Computed values

Compound  Space group  System  Method  Remark  Result
4H-SnS2  P63mc  -  r²SCAN+rVV10 and r²SCAN  -  maximum longitudinal piezoelectric modulus e 0.05 C/m²; largest longitudinal piezoelectric modulus d 2.5 pC/N; largest shear piezoelectric strain coefficient 6.0 pC/N; absolute value of the hydrostatic piezoelectric charge coefficient 0.7 pC/N; piezoelectric voltage constant g33 maximized over crystal orientation 25.3 mV m/N; max. thickness-mode k² 0.1 %
PtNi3Al4  I4/mmm  (100) surface, 10.3 Å film  DFT-HSE06  -  near-Fermi-level density of states (DOS, window half-width ≈ 0.2 eV) 0.389 states/eV per atom
SnGe₂SiTe₈  P-4  -  LAK  doubtful: it includes the strain energy of another functional's geometry  E_form -0.01 eV atom⁻¹
AuPdSc  Cmcm  -  DFT-r2SCAN  -  unscreened free-carrier plasma energy ħω_p 5.19 eV; minimum unscreened plasma energy over polarizations 4.84 eV; position of the lowest plasmon resonance 11.32 eV; −Re(ε)/Im(ε) at a wavelength of 633 nm 0.20; solar absorptance αs (opaque) 39 %; luminous transmittance of a 10 nm thick film 40 %
TiBa₂S₄  Pnma  evaluated at temperature T = 300 K  r²SCAN+rVV10  -  lattice component of thermal conductivity (κl) 0.54 W/m·K; lattice thermal conductivity κl in the absence of isotopic disorder 0.54 W/m·K; lattice contribution to the thermal conductivity with 100 nm grains 0.49 W/m·K; thermal diffusivity α (lattice only) 0.39 mm²/s; volumetric specific heat at constant volume 1.39 MJ/(m³ K); heat-capacity-weighted anharmonic phonon linewidth as a percentage of frequency 7.2
Nb3Mo13  Amm2  -  DFT-PBEsol  -  E_form -0.06 eV atom⁻¹
C₁₁H₁₈N₄S₃  P2₁  -  r²SCAN+rVV10 shifted to the HSE06 gap  -  refractive index for 589 nm light polarised at an angle of 48° to the a-axis 1.75; b-axis refractive index at 589 nm 1.84; n at 589 nm along the indicatrix axis 37° from the crystallographic c axis 2.06
AgAuGa2Te4  I-4  -  r²SCAN with spin–orbit coupling  The undoped crystal's own electrons and holes change the coefficient by 10 μV/K or more up to 10¹⁸ per cm³ at 300 K, up to 10¹⁹ at 600 K and up to 10¹⁹ at 900 K, and the second set's often at heavier doping and lower temperature too. Those values, of which some even have their sign reversed, hang on the gap, and on giving electrons and holes the same relaxation time. r2SCAN usually makes a gap too narrow. HSE06 gives these bands a gap of 0.58 eV  a-axis electrical conductivity per relaxation time σ/τ of the undoped material at 300 K 0.031 ×10¹⁸ per Ω m s; a-axis electrical conductivity per relaxation time σ/τ of the undoped material at 600 K 0.34 ×10¹⁸ per Ω m s; a-axis electrical conductivity per relaxation time σ/τ of the undoped material at 900 K 0.95 ×10¹⁸ per Ω m s; conductivity-to-relaxation-time ratio (undoped, c direction, 300 K) 0.048 ×10¹⁸ per Ω m s; conductivity-to-relaxation-time ratio (undoped, c direction, 600 K) 0.45 ×10¹⁸ per Ω m s; conductivity-to-relaxation-time ratio (undoped, c direction, 900 K) 1.2 ×10¹⁸ per Ω m s
PtIrRhMn  Pmmm  -  DFT-r2SCAN  -  maximum sphere-projected spin moment 3.77 μB
Al-Nb-O glass (cation ratio Al:Nb = 61:39)  -  -  r²SCAN+rVV10  a learned potential made the glass  ρ 3.94 g/cm³
Sn₆Pt₂Pd  P-3m1  -  DFT-r2SCAN  -  imaginary part of the interband dielectric function at 3 eV 12; imaginary part of the interband dielectric function at 5 eV 7.5
Ca2Pd3Sb2  C2/m  -  DFT-r2SCAN  -  elastic constant C11 106 GPa; elastic constant C12 64.2 GPa; elastic constant C13 48.9 GPa; elastic constant C22 113 GPa; elastic constant C23 57.5 GPa; elastic constant C33 136 GPa
SrSeO₃ (strontium selenite)  P2₁/c  Cl_{O} defect, Wyckoff position 4e (0.35, -0.06, 0.77), at the chemical potential limit most favorable to the defect  r²SCAN+rVV10 with HSE06 band edges  -  formation energy with the Fermi level at midgap 2.17 eV
Co₄TiMg  F-43m  -  DFT-r2SCAN  -  volume-normalized absorption cross section of a small nanosphere in water (400–700 nm) 13 μm²/μm³; volume-normalized absorption cross section of a small nanosphere in water (700–1350 nm) 3.8 μm²/μm³
red mercuric iodide  -  p-type conduction  HSE06 with spin–orbit coupling  -  max. power factor/τ (Seebeck magnitude ≥ 100 μV/K, T = 300 K) 3.0 ×10¹⁰ W/(m K² s); max. power factor/τ (Seebeck magnitude ≥ 100 μV/K, T = 600 K) 12 ×10¹⁰ W/(m K² s)
Mg2C  Fm-3m  Al on Mg's site, in the growth that favours it most  r²SCAN with HSE06 band edges  -  formation energy E_f of the defect with charge +1 for a Fermi level at the top of the valence band -0.89 eV; formation energy E_f of the defect with charge 0 for a Fermi level at the top of the valence band 0.49 eV